Calculated properties

Ca3Sb [Cmcm] / r2SCAN / conventional cell volume 539.2 Å³ / number of formula units Z 4 / volume per atom 33.70 Å³
cubic Mn3CuTe4 [P-43m] / r2SCAN / volume of the conventional unit cell 237.9 Å³ / number of atoms in the cell 8
monoclinic CoCr2AuO4 [C2/m] / MACE-MPA-0 (machine-learned potential) / unit cell volume 195.7 Å³ / number of atoms in the cell 16
tetragonal PdCaAs [I41md] / r²SCAN+rVV10 / unit cell volume (36 atoms) 763.2 Å³ / volume per atom 21.20 Å³